Calculated properties

Calculations on LiBa2Cd2Bi4 [Cmce, No. 64] with r²SCAN+rVV10 yield a magnetization M of 0.0 Bohr magnetons per atom. With DFT (r2SCAN), we obtain for YMgPdGe2 [I-4m2] a magnetization M of 0.0 Bohr magnetons per atom. With DFT (r2SCAN), we obtain for strontium trisulfide [P4bm, No. 100] a magnetization M of 0.0 Bohr magnetons per atom. Calculations on RbCu2TaS4 [Pbcm, No. 57] with DFT (r2SCAN) yield a magnetization M of 0.0 Bohr magnetons per atom.